Calculated properties

r²SCAN+rVV10 run on I-42d ZnSnAs2(100) on F-43m InP(100), fit 2 (remark: not checked against measurements) finished: valence band lineup (ZnSnAs2 measured from InP) = 0.50 eV, conduction band lineup (ZnSnAs2 measured from InP) = -0.28 eV
rev-vdW-DF2+SOC run on Sr2NiF6 (P-3m1) finished: maximum local spin moment = 1.653 μ_B, magnitude of the largest atomic orbital magnetic moment = 0.150 μ_B
r2SCAN meta-GGA run on Y8In2Ga (C2/m) finished: In-site V_zz = 6.28 ×10²¹ V/m², electric field gradient asymmetry η at the indium nucleus = 0.33, In NQCC (absolute value) = 117 MHz, highest NQR transition frequency for In = 19.4 MHz, Ga-site V_zz = 2.38 ×10²¹ V/m², electric field gradient asymmetry η at the gallium nucleus = 0.03
r²SCANh run on Na3O4Sb (P2/c, No. 13) finished: enthalpy of formation = -1.8 eV per atom [experimental value: Na3O4Sb (phase not stated): formation enthalpy = -346.4 kcal/mol]
r2SCAN meta-GGA run on Ni2P4U3 (C2/m, No. 12) finished: μ_Ni = -0.17 μ_B
r2SCAN meta-GGA run on Nb2Mn3Si (P63/mmc) (remark: the magnetic order is undecided) finished: maximum on-site magnetic moment = 2.11 μ_B, μ_0M_s = 0.00 T, Fermi-level spin polarization magnitude = 0.00 %, magnetic energy difference ΔE = E_other − E_FM (lowest-energy other order) = -42 meV per magnetic atom
r2SCAN meta-GGA run on N8Ni3Sr8 (C2/m, No. 12) finished: conduction-band effective mass = 5.90 m₀
PET-OMat-S (machine-learned potential) run on Cs2HgI (Cmcm) finished: lowest zone-center optical phonon frequency (negative if imaginary) = 10.06 cm⁻¹
r2SCAN meta-GGA run on ClEuF (P4/nmm, No. 129) finished: average second-order on-site IFC of Eu atoms = 103 N/m, average second-order on-site IFC of Cl atoms = 55 N/m, average second-order on-site IFC of F atoms = 77 N/m
r2SCAN meta-GGA run on B2CaH10N2 (C2, No. 5) finished: powder SHG coefficient = 0.32 pm/V, largest second-harmonic generation d coefficient for all-parallel polarisations = 0.46 pm/V, nonlinear optical Miller delta δ_M = 0.054 pm/V
r2SCAN meta-GGA run on PdTaTi (P4/nmm, No. 129) finished: L* value = 82, redness (a*) = -3, b* (CIELAB color) = 4, chroma in the CIE L*a*b* colour space = 5
revPBE run on barite-type O4PbS (remark: of the electrons alone, at long wavelengths) finished: n = 1.83, birefringence = 0.0575 [experimental value: refractive index = 1.87 (anglesite, at 589 nm), size of the birefringence = 0.017 (anglesite, at 589 nm, gamma minus alpha)]
r2SCAN meta-GGA run on Ag10CaY (Pmmm, No. 47) finished: absorption cross section per unit volume of a small sphere in water from 400 to 700 nm = 44 μm²/μm³, absorption cross section per unit volume of a small sphere in water from 700 to 1350 nm = 2.7 μm²/μm³
r2SCAN meta-GGA run on HgZnS2 (R3m) finished: band gap pressure coefficient = 31.0 meV/GPa, calculated derivative of the band gap with respect to ln V = -2.03 eV, calculated change in the smallest direct energy gap per unit volumetric strain = -2.03 eV, hydrostatic bulk modulus = 65.6 GPa
r2SCAN meta-GGA run on Lu5In3 (P63/mcm) finished: absorption cross section per unit volume of a small sphere in water from 400 to 700 nm = 24 μm²/μm³, absorption cross section per unit volume of a small sphere in water from 700 to 1350 nm = 5.7 μm²/μm³
r2SCAN meta-GGA run on In2MgSr3 (P4/mmm, No. 123) finished: In NQCC (absolute value) = 24.6 MHz, highest NQR transition frequency for In = 4.09 MHz
r2SCAN meta-GGA run on CoIrPd (Pmmn, No. 59) finished: product of resistivity and electron mean free path along the least favourable axis = 11.8 ×10⁻¹⁶ Ω m², transport spin polarization = 10 %
r2SCAN meta-GGA run on Ba4GaSn (P-1, No. 2) (remark: metallic, and in good metals electrons carry most of the heat) finished: ratio of bulk modulus to shear modulus = 1.82, v_l = 2.53 km s⁻¹, shear wave velocity = 1.43 km s⁻¹, average sound speed v_avg = 1.59 km s⁻¹, Debye temperature (Θ_D) = 133 K, minimum phonon thermal conductivity = 0.24 W m⁻¹ K⁻¹
HSE06 hybrid DFT run on In6MoO12 (R-3, No. 148) finished: calculated minimum direct band gap = 3.72 eV, calculated E_g^SOC = 3.66 eV
r²SCAN+rVV10 run on Ra2H2Te (I4/mmm) finished: gravimetric heat capacity at constant volume (298 K) = 0.159 J g⁻¹ K⁻¹
r²SCAN+rVV10 with HSE06 band edges run on C12H10MgO5S (C2/c, No. 15), N dopant on an O site (NO), 8f site, fractional coordinates 0.02, 0.24, 0.97 finished: zero-phonon line for electron capture in charge state 0 = 2.56 eV, relaxation energy for electron capture in charge state 0 = 0.77 eV, average vibrational quantum for electron capture by a centre of charge 0 = 113 meV, peak photon energy emitted if electron capture by the 0 charge state is radiative = 1.79 eV, luminescence band width at 300 K for capture of an electron by the defect with charge 0 = 0.70 eV
r2SCAN meta-GGA run on Sr2IrSiSe6 (P-1) finished: calculated band gap = 1.0 eV
r²SCAN+rVV10 run on ZrTeS2 (P21/m) finished: ratio of bulk modulus to shear modulus = 1.65, v_l = 3.80 km s⁻¹, shear wave velocity = 2.20 km s⁻¹, average sound speed v_avg = 2.45 km s⁻¹, Debye temperature (Θ_D) = 255 K, minimum phonon thermal conductivity = 0.56 W m⁻¹ K⁻¹
r2SCAN meta-GGA run on Ag6Ba2GaZn (R-3m, No. 166) finished: occupation n_4s per Ga atom = 1.5, barycentre of the filled part of the Ga 4s band referenced to the Fermi energy = -6.79 eV, occupation n_4p per Ga atom = 3.1, barycentre of the filled part of the Ga 4p band referenced to the Fermi energy = -2.50 eV